Cd2Br3F (space group C2/m), at 300 K / r²SCAN+rVV10 / median speed (heat carriers along the worst direction): 0.73 km/s / median lifetime (heat carriers along the worst direction): 25 ps
K3Ni2F7 (space group I4/mmm), at 300 K / r²SCAN+U / median speed (heat carriers along the worst direction): 2.1 km/s / median lifetime (heat carriers along the worst direction): 8.9 ps
Ta2O5 (space group Pmmn), at 600 K / DFT (r2SCAN) / median speed (heat carriers along the worst direction): 2.5 km/s / median lifetime (heat carriers along the worst direction): 1.9 ps
cadmium diarsenide (CdAs2) (space group I4122), at 600 K / r²SCAN+rVV10 / median speed (heat carriers along the worst direction): 1.5 km/s / median lifetime (heat carriers along the worst direction): 18 ps
Hf2ZrN4 (space group Cmcm), at 300 K / DFT (r2SCAN) / median speed (heat carriers along the worst direction): 1.9 km/s / median lifetime (heat carriers along the worst direction): 11 ps
BaCuF5 (space group Immm), at 300 K / DFT (r2SCAN) / median speed (heat carriers along the best direction): 1.9 km/s / median lifetime (heat carriers along the best direction): 1.2 ps
CuFe2(AsO4)2(OH)2 (space group P-1), at 300 K / r²SCAN+U / median speed (heat carriers): 3.1 km/s
KNdS2 (space group R-3m), at 600 K / r²SCAN+rVV10 / median speed (heat carriers along the best direction): 1.8 km/s / median lifetime (heat carriers along the best direction): 4.2 ps